First-principles data

amorphous 35.1Al2O3–47.3CaO–17.6SiO2 (mol%) by r2SCAN+rVV10 (remark: a learned potential made the glass) -> electronic dielectric constant 2.77, static dielectric constant 9.03
amorphous 38.5Y2O3–25.4Al2O3–36.1HfO2 (mol%) by r2SCAN+rVV10 (remark: a learned potential made the glass) -> electronic dielectric constant 3.67, static dielectric constant 16.6